Computed values

crystal; space group; system; functional; result
interface of Ge0.96875Si0.03125 with Si, strained to Si (001); -; -; HSE06 with spin–orbit coupling; "conduction band discontinuity ΔE_c (positive if higher in the second layer) -0.375 eV; valence band discontinuity ΔE_v (positive if higher in the first layer) 1.016 eV; computed energy gap of the first layer 0.483 eV; computed energy gap of the second layer 1.123 eV"
trigonal AcAlIrO6; P312, trigonal; -; HSE06 hybrid DFT; computed minimum direct band gap 1.95 eV
Y2PdCu3; Fmmm; -; r2SCAN meta-GGA; V/N 19 A^3/atom
hexagonal Hf3B4Se; P-6m2, hexagonal; -; r2SCAN meta-GGA; K_0 214 GPa
monoclinic Ag2CdSiSe2S2; C2, monoclinic; electron carriers; HSE06 with spin–orbit coupling; "Seebeck coefficient (1e+18 cm⁻³ doping, 300 K) -280 uV/K; Seebeck coefficient (1e+19 cm⁻³ doping, 300 K) -112 uV/K; Seebeck coefficient (1e+20 cm⁻³ doping, 300 K) -30 uV/K"
tetragonal Y3Zn2In; P4/mmm, tetragonal; -; r2SCAN meta-GGA; DOS near E_F (about ±0.4 eV) 0.661 states/eV per atom
Ca2Pt4ZnGa3; P-4m2; -; r2SCAN meta-GGA; "shear elastic modulus 33.8 GPa; Young's modulus 92.6 GPa; lateral contraction ratio ν 0.37; ρ 10.2 g/cm3; bulk modulus 117 GPa; universal anisotropy index (5G_V/G_R + K_V/K_R − 6) 0.36"
triclinic C7H14ClNO6; P-1, triclinic; -; r2SCAN+rVV10; K_0 14 GPa